Computed values

crystal & symmetry & theory & stiffness matrix element C$_{11}$ [GPa] & stiffness matrix element C$_{12}$ [GPa] & stiffness matrix element C$_{44}$ [GPa] \\
\hline
Na2HgPb & F-43m & r2SCAN & 36.3 & 25.7 & 21.2 \\